Calculated properties

According to PBEsol, MgGaVS3Se (space group Cm) has a cell volume per atom of 22.9 Å3/atom.